DFT results

α-aluminum orthoarsenate, temperature: 600 K
functional: r²SCAN
intragranular κ_lat along the a axis (grain size 100 nm): 1.6 W/m·K
grain-interior phonon thermal conductivity parallel to b at 100 nm grain size: 1.6 W/m·K
grain-interior phonon thermal conductivity parallel to c at 100 nm grain size: 2.9 W/m·K

CmTeCl [P4/nmm], temperature: 600 K
functional: r²SCAN+rVV10
intragranular κ_lat along the a axis (grain size 100 nm): 1.7 W/m·K
grain-interior phonon thermal conductivity parallel to b at 100 nm grain size: 1.7 W/m·K
grain-interior phonon thermal conductivity parallel to c at 100 nm grain size: 0.95 W/m·K

La2N2S [C2/c], at 300 K
functional: r²SCAN
intragranular κ_lat along the a axis (grain size 100 nm): 2.0 W/m·K
grain-interior phonon thermal conductivity parallel to b at 100 nm grain size: 2.6 W/m·K
grain-interior phonon thermal conductivity parallel to c at 100 nm grain size: 2.5 W/m·K

Sr₂PtTiO₆ [P2₁/c], temperature: 300 K
functional: r²SCAN
intragranular κ_lat along the a axis (grain size 100 nm): 3.2 W/m·K
grain-interior phonon thermal conductivity parallel to b at 100 nm grain size: 3.3 W/m·K
grain-interior phonon thermal conductivity parallel to c at 100 nm grain size: 2.8 W/m·K

yttrium tribromide [R3̄], temperature: 300 K
functional: r²SCAN+rVV10
intragranular κ_lat along the a axis (grain size 100 nm): 0.95 W/m·K
grain-interior phonon thermal conductivity parallel to b at 100 nm grain size: 0.95 W/m·K
grain-interior phonon thermal conductivity parallel to c at 100 nm grain size: 0.36 W/m·K

ScNbIr2Bi2 [Pmn21], at 600 K
functional: r²SCAN
intragranular κ_lat along the a axis (grain size 100 nm): 2.9 W/m·K
grain-interior phonon thermal conductivity parallel to b at 100 nm grain size: 2.5 W/m·K
grain-interior phonon thermal conductivity parallel to c at 100 nm grain size: 2.9 W/m·K

Al₄As₂O₉ [Pbam], temperature: 300 K
functional: r²SCAN
intragranular κ_lat along the a axis (grain size 100 nm): 6.6 W/m·K
grain-interior phonon thermal conductivity parallel to b at 100 nm grain size: 8.5 W/m·K
grain-interior phonon thermal conductivity parallel to c at 100 nm grain size: 11 W/m·K

iron(II) orthosilicate olivine, temperature: 600 K
functional: r²SCAN+U
intragranular κ_lat along the a axis (grain size 100 nm): 1.3 W/m·K
grain-interior phonon thermal conductivity parallel to b at 100 nm grain size: 2.8 W/m·K
grain-interior phonon thermal conductivity parallel to c at 100 nm grain size: 2.4 W/m·K